Within r2SCAN, FeMnCr (P-3m1) is found to have an E_above_hull of 104 meV atom⁻¹, an E_coh of 3.69 eV/atom, a total DOS at the Fermi energy of 0.97 per eV per atom, an unrenormalised electronic heat capacity coefficient of 6.84 mJ/(mol K²) and a density of 7.15 g/cm^3. gamma-Zn11Pt2 was studied in r2SCAN, where its E_above_hull equals 0.0 meV atom⁻¹, its E_coh equals 2.42 eV/atom, its total DOS at the Fermi energy equals 0.11 per eV per atom, its unrenormalised electronic heat capacity coefficient equals 3.4 mJ/(mol K²), its density equals 10.01 g/cm^3 and its formation enthalpy with spin-orbit coupling equals -0.297 eV/atom. Within r2SCAN, SrY4Au5 (P4/mmm) is found to have an E_above_hull of 45 meV atom⁻¹, an E_coh of 4.42 eV/atom, a total DOS at the Fermi energy of 0.55 per eV per atom, an unrenormalised electronic heat capacity coefficient of 12.9 mJ/(mol K²), a density of 9.92 g/cm^3 and a formation enthalpy with spin-orbit coupling of -0.911 eV/atom. Within r2SCAN, ordered YSe0.8S0.2 (I4/mmm) is found to have an E_above_hull of 19 meV atom⁻¹, an E_coh of 5.42 eV/atom, a total DOS at the Fermi energy of 0.48 per eV per atom, an unrenormalised electronic heat capacity coefficient of 2.24 mJ/(mol K²) and a density of 5.63 g/cm^3. PdSrGe (P213) was studied in r2SCAN, where its E_above_hull equals 0.0 meV atom⁻¹, its E_coh equals 4.05 eV/atom, its total DOS at the Fermi energy equals 0.21 per eV per atom, its unrenormalised electronic heat capacity coefficient equals 1.50 mJ/(mol K²) and its density equals 6.06 g/cm^3. Bi6Rh7La4 (Im-3m) was studied in r2SCAN, where its E_above_hull equals 16 meV atom⁻¹, its E_coh equals 4.64 eV/atom, its total DOS at the Fermi energy equals 0.61 per eV per atom, its unrenormalised electronic heat capacity coefficient equals 24.6 mJ/(mol K²), its density equals 10.94 g/cm^3 and its formation enthalpy with spin-orbit coupling equals -0.625 eV/atom. InFeY (C2/m) was studied in r2SCAN, where its E_above_hull equals 235 meV atom⁻¹, its E_coh equals 3.91 eV/atom, its total DOS at the Fermi energy equals 0.50 per eV per atom, its unrenormalised electronic heat capacity coefficient equals 3.51 mJ/(mol K²) and its density equals 6.59 g/cm^3. Within r2SCAN, VTiP (Pnma) is found to have an E_above_hull of 0.0 meV atom⁻¹, an E_coh of 5.43 eV/atom, a total DOS at the Fermi energy of 0.43 per eV per atom, an unrenormalised electronic heat capacity coefficient of 3.03 mJ/(mol K²) and a density of 5.34 g/cm^3. Pd4La3P4 (Immm) was studied in r2SCAN, where its E_above_hull equals 39 meV atom⁻¹, its E_coh equals 5.06 eV/atom, its total DOS at the Fermi energy equals 0.34 per eV per atom, its unrenormalised electronic heat capacity coefficient equals 8.8 mJ/(mol K²) and its density equals 7.45 g/cm^3. Sb2AsTe (R-3m) was studied in r2SCAN+rVV10, where its E_above_hull equals 106 meV atom⁻¹, its E_coh equals 2.74 eV/atom, its total DOS at the Fermi energy equals 0.63 per eV per atom, its unrenormalised electronic heat capacity coefficient equals 5.92 mJ/(mol K²), its density equals 6.77 g/cm^3 and its formation enthalpy with spin-orbit coupling equals 0.047 eV/atom. Within r2SCAN, Au2Pt3Ba (P6/mmm) is found to have an E_above_hull of 3 meV atom⁻¹, an E_coh of 4.88 eV/atom, a total DOS at the Fermi energy of 0.61 per eV per atom, an unrenormalised electronic heat capacity coefficient of 8.58 mJ/(mol K²), a density of 15.21 g/cm^3 and a formation enthalpy with spin-orbit coupling of -0.542 eV/atom. La3ScIn12 (P4/mmm) was studied in r2SCAN, where its E_above_hull equals 11 meV atom⁻¹, its E_coh equals 3.33 eV/atom, its total DOS at the Fermi energy equals 0.52 per eV per atom, its unrenormalised electronic heat capacity coefficient equals 19.7 mJ/(mol K²) and its density equals 7.33 g/cm^3. Within r2SCAN, YFe3Si2 (P6/mmm) is found to have an E_above_hull of 35 meV atom⁻¹, an E_coh of 5.03 eV/atom, a total DOS at the Fermi energy of 0.20 per eV per atom, an unrenormalised electronic heat capacity coefficient of 2.82 mJ/(mol K²) and a density of 6.03 g/cm^3. Within r2SCAN, Al4Zn5 (I4/mmm) is found to have an E_above_hull of 47 meV atom⁻¹, an E_coh of 2.37 eV/atom, a total DOS at the Fermi energy of 0.27 per eV per atom, an unrenormalised electronic heat capacity coefficient of 5.76 mJ/(mol K²) and a density of 5.26 g/cm^3. Mg5ScLa6 (Cmmm) was studied in r2SCAN, where its E_above_hull equals 28 meV atom⁻¹, its E_coh equals 3.09 eV/atom, its total DOS at the Fermi energy equals 1.03 per eV per atom, its unrenormalised electronic heat capacity coefficient equals 29.2 mJ/(mol K²) and its density equals 4.39 g/cm^3. Al2Au8Ge (C2/m) was studied in r2SCAN, where its E_above_hull equals 70 meV atom⁻¹, its E_coh equals 3.62 eV/atom, its total DOS at the Fermi energy equals 0.25 per eV per atom, its unrenormalised electronic heat capacity coefficient equals 6.6 mJ/(mol K²), its density equals 14.86 g/cm^3 and its formation enthalpy with spin-orbit coupling equals -0.131 eV/atom. Within r2SCAN, Zr6CN2 (P-31m) is found to have an E_above_hull of 41 meV atom⁻¹, an E_coh of 6.84 eV/atom, a total DOS at the Fermi energy of 0.50 per eV per atom, an unrenormalised electronic heat capacity coefficient of 10.71 mJ/(mol K²) and a density of 6.50 g/cm^3. Zn2RuLa6 (Amm2) was studied in r2SCAN, where its E_above_hull equals 54 meV atom⁻¹, its E_coh equals 3.88 eV/atom, its total DOS at the Fermi energy equals 1.02 per eV per atom, its unrenormalised electronic heat capacity coefficient equals 21.60 mJ/(mol K²) and its density equals 6.75 g/cm^3. NaIrIn5 (P4/mmm) was studied in r2SCAN, where its E_above_hull equals 27 meV atom⁻¹, its E_coh equals 3.12 eV/atom, its total DOS at the Fermi energy equals 0.35 per eV per atom, its unrenormalised electronic heat capacity coefficient equals 5.81 mJ/(mol K²), its density equals 8.14 g/cm^3 and its formation enthalpy with spin-orbit coupling equals -0.236 eV/atom. Within r2SCAN, Zn5CuZr (P4/mmm) is found to have an E_above_hull of 40 meV atom⁻¹, an E_coh of 2.62 eV/atom, a total DOS at the Fermi energy of 0.41 per eV per atom, an unrenormalised electronic heat capacity coefficient of 6.79 mJ/(mol K²) and a density of 7.24 g/cm^3. La2AgGa3 (Fmmm) was studied in r2SCAN, where its E_above_hull equals 34 meV atom⁻¹, its E_coh equals 3.87 eV/atom, its total DOS at the Fermi energy equals 0.68 per eV per atom, its unrenormalised electronic heat capacity coefficient equals 9.66 mJ/(mol K²) and its density equals 6.80 g/cm^3. Within r2SCAN, Cu3YO4 (Pm-3n) is found to have an E_above_hull of 69 meV atom⁻¹, an E_coh of 5.02 eV/atom, a total DOS at the Fermi energy of 0.35 per eV per atom, an unrenormalised electronic heat capacity coefficient of 6.48 mJ/(mol K²) and a density of 6.51 g/cm^3. Within r2SCAN, SrNiCuGa (R3m) is found to have an E_above_hull of 4 meV atom⁻¹, an E_coh of 3.61 eV/atom, a total DOS at the Fermi energy of 0.49 per eV per atom, an unrenormalised electronic heat capacity coefficient of 4.64 mJ/(mol K²) and a density of 5.80 g/cm^3. Sr8PtBi5 (I-4) was studied in r2SCAN+rVV10, where its E_above_hull equals 66 meV atom⁻¹, its E_coh equals 3.49 eV/atom, its total DOS at the Fermi energy equals 0.59 per eV per atom, its unrenormalised electronic heat capacity coefficient equals 19.5 mJ/(mol K²), its density equals 6.49 g/cm^3 and its formation enthalpy with spin-orbit coupling equals -1.022 eV/atom.